Simulation summary

formula & symmetry & system & method & energy of the lowest unoccupied surface state below the CBM [eV] & mean tensile surface stress (τ11 + τ22)/2 [N/m] \\
\hline
tetragonal Cu2BeSiSe4(102) surface & I-42m & Cu2BeSiSe4-terminated, with Cu2BeSiSe4 beneath & r2SCAN & 0.82 & 0.8 \\
monoclinic Bi2(SO4)3(001) surface & C2/c & Bi-terminated, with O beneath & r2SCAN & 0.28 & -0.5 \\
monoclinic NaMoSbO5(110) surface & P21/c & O-terminated, with O, O, Mo and MoSbO beneath & r2SCAN & 0.22 & 0.0 \\